First-principles data

PBE force theorem gives the Sc-Mn-Co compound ScMnCo (No. 74) (transition: Curie) a Curie-Weiss temperature by the force theorem of 585 K, a magnon bandwidth by the force theorem of 581 meV and a spin-wave stiffness by the force theorem of 369 meV Å². PBE force theorem predicts that the rubidium manganese palladium fluoride Rb2MnPdF6 (No. 123) (transition: Néel) has a Curie-Weiss temperature by the force theorem of -297 K, a magnon bandwidth by the force theorem of 452 meV and a magnon speed by the force theorem of 34.2 km/s. PBE force theorem gives the tantalum iron silicide TaFeSi (No. 62) (transition: Néel) a Curie-Weiss temperature by the force theorem of 102 K, a magnon bandwidth by the force theorem of 180 meV and a magnon speed by the force theorem of 33.2 km/s. PBE force theorem predicts that K2MnS6 (R-3) (transition: Néel) has a Curie-Weiss temperature by the force theorem of -325 K, a magnon bandwidth by the force theorem of 74 meV and a magnon speed by the force theorem of 36.3 km/s.